First-principles data

| Compound | Symmetry | Theory | Result |
|---|---|---|---|
| InP | P6_3/mmc | HSE06 hybrid DFT | unit cell volume 83.54 Å³; number of formula units Z 2 |
| Tl3PS4 | Pnma | r2SCANh | unit cell volume (32 atoms) 889.6 Å³ |
| Ta2GaC | R3m | OFR2 | unit cell volume (hexagonal axes) 168.4 Å³; number of formula units Z 3 |
| Cs3C8 | R-3m | r2SCAN+rVV10 | unit cell volume (hexagonal axes) 984.1 Å³; number of atoms in the cell 33 |